First-principles data

At the r2SCAN level, a neutral Fe vacancy in FeAl3Si2 [Pbcn] (Fe-rich) shows a unrelaxed formation energy of 3.03 eV and a change of net moment of 0.0 μB.
At the r2SCAN + SOC level, Fe<sub>4</sub>TiHf [F-43m, #216] shows an orbital moments (spins along a, Hf) of -0.024 μB, an orbital moments (spins along a, Ti) of -0.028 μB and an orbital moments (spins along a, Fe) of 0.039 μB.
At the r2SCAN level, zinc orthoborate [P-1, #2] shows an electrons per atom (filled shells, Zn 3d) of 9.9, a band centre from the valence band top (filled shells, Zn 3d) of -4.24 eV, an electrons per atom (filled shells, B 2p) of 1.0, a band centre from the valence band top (filled shells, B 2p) of -4.81 eV, an electrons per atom (filled shells, O 2p) of 5.2 and a band centre from the valence band top (filled shells, O 2p) of -3.29 eV.
At the r2SCAN level, a (0001) slab of Mn<sub>2</sub>Ho [P6<sub>3</sub>/mmc, #194] shows a work function of 2.91 eV.
According to r2SCAN+U+rVV10, RbNiScCl6 [P312] has a nearest neighbours (Ni–Cl) of 2.42 Å, a nearest neighbours (Sc–Cl) of 2.49 Å and a nearest neighbours (Rb–Cl) of 3.23 Å.
According to r2SCAN, a small hole polaron in Mo<sub>2</sub>YSbO<sub>9</sub> [C2/c, #15] has a trapping energy of 0.73 eV, a level above valence band of 1.65 eV, a distortion energy of 0.92 eV and a hopping barrier of 0.34 eV.
According to r2SCAN, RuNi<sub>3</sub>La<sub>2</sub>P<sub>4</sub> [P-4m2, #115] has an elastic constant (C11) of 230 GPa, an elastic constant (C12) of 102 GPa, an elastic constant (C13) of 99.4 GPa, an elastic constant (C33) of 216 GPa, an elastic constant (C44) of 100 GPa and an elastic constant (C66) of 64.8 GPa.
At the r2SCAN+rVV10 level, SnBaRb<sub>2</sub>Te<sub>4</sub> [I-42m, #121] shows a distance to the next valence band of 0.02 eV.
At the r2SCAN+rVV10 level, NaTlBaCl₆ [No. 149] shows a calculated least direct gap of 2.95 eV and a calculated band gap with spin-orbit coupling of 2.89 eV.
According to HSE06, Ti<sub>5</sub>CuBiSr<sub>5</sub>O<sub>18</sub> [P3, #143] has a calculated band gap of 2.09 eV.
According to SOGGA, Zn<sub>2</sub>Hg<sub>4</sub>S<sub>3</sub>Te<sub>3</sub> [P3m1, #156] has a shear modulus (Hill average) of 16.69 GPa, a Young's modulus (Hill average) of 45.41 GPa, an elastic constant C11 of 81.30 GPa, an elastic constant C12 of 40.77 GPa, an elastic constant C13 of 37.39 GPa and an elastic constant C33 of 93.51 GPa.
At the r2SCAN level, IrY<sub>3</sub>Se<sub>2</sub> [Fddd, #70] shows a nearest neighbours (Y–Ir) of 2.76 Å and a nearest neighbours (Y–Se) of 2.92 Å.